DFT results

At the r2SCAN meta-GGA level, LaCeCd2As2O2 (P4mm, tetragonal) shows a formation energy of -1.97 eV per atom.